[r²SCAN+rVV10 shifted to the HSE06 gap] Rb₃Ba₂UTe₆ in C2/m: computed energy difference ΔE (absorption onset minus band gap) = 0.06 eV, E_onset (direct absorption, α = 10/μm) = 1.77 eV, direct-transition absorption coefficient α(589 nm) = 11 per μm, theoretical maximum power conversion efficiency of a 0.5 μm thick solar cell from direct absorption = 31.0 %
[r²SCAN+rVV10 shifted to the HSE06 gap] Ag₂SiTe₃ in P2₁/c: computed energy difference ΔE (absorption onset minus band gap) = 0.22 eV, E_onset (direct absorption, α = 10/μm) = 2.07 eV, direct-transition absorption coefficient α(589 nm) = 10 per μm, theoretical maximum power conversion efficiency of a 0.5 μm thick solar cell from direct absorption = 26.7 %
[r²SCAN+rVV10 shifted to the HSE06 gap] Tl₂Ag₂PaSe₄ in C2/m: computed energy difference ΔE (absorption onset minus band gap) = 0.60 eV, E_onset (direct absorption, α = 10/μm) = 3.46 eV, direct-transition absorption coefficient α(589 nm) = 0.43 per μm, theoretical maximum power conversion efficiency of a 0.5 μm thick solar cell from direct absorption = 17.8 %
[r²SCAN+rVV10 shifted to the HSE06 gap] SnSe (stannous selenide) in Cmcm: computed energy difference ΔE (absorption onset minus band gap) = 0.85 eV, E_onset (direct absorption, α = 10/μm) = 2.11 eV, theoretical maximum power conversion efficiency of a 0.5 μm thick solar cell from direct absorption = 12.2 %